Calculated properties

compound; symmetry; method; remark; result
RaTiO3; R3m; r2SCANh; -; magnetic moment 0.00 μB/formula unit
ScPtZn₂; Pmmn; r²SCAN; -; magnetic moment per formula unit 0.00 μB
BaCo₅Sb₃; Cmcm; r²SCAN; -; total magnetic moment 6.8 μB/formula unit
ZnNiTe; F-43m; r2SCAN+rVV10; -; magnetic moment per formula unit 0.00 μB
VFe₁₄Ge; Cmmm; r²SCAN; -; magnetic moment 33.85 μB per formula unit
Ruddlesden-Popper Sr₂SnO₄; I4/mmm; r²SCAN; -; magnetic moment 0.00 μB per formula unit
AlC₃N₅; P2₁2₁2₁; r2SCAN+rVV10; -; net magnetisation per formula unit 0.00 μ_B
NaBiF4; R-3m; r²SCAN; -; magnetic moment 0.00 μB/formula unit
orthorhombic AgInS₂; -; HSEsol; -; magnetic moment 0.00 μB per formula unit
LiTlO₂; I4₁/amd; r²SCAN; -; total spin moment 0.00 μB per formula unit
Sc2NiCu; P4/mmm; r²SCAN; -; magnetic moment per formula unit 0.00 μB
B2 TiAu; -; r²SCAN; another spin order may be lower; magnetic moment 1.10 μB per formula unit
Na9Ga25N25; P3m1; GGA-PBEsol; -; total spin moment 0.00 μB per formula unit
Mn2VO5; Cc; r2SCAN+U; -; total moment μ_tot 9.00 μB per formula unit
Nb₃O₇F; Cmm2; HSE; -; total spin moment 0.00 μB/formula unit
RbAlMo2O8; R-3; r²SCAN; -; total magnetic moment 0.00 μB/formula unit